DFT results

Q: What does derived from diffusion Monte Carlo on cohesion (with LDA's fixed nodes) and from the RPA on formation and cohesion (on r2SCAN's orbitals) give for tetragonal ordered BeSe$_{0.5}$S$_{0.5}$ (P-4m2)?
A: The cohesive energy missed by the RPA is 0.13 eV atom⁻¹.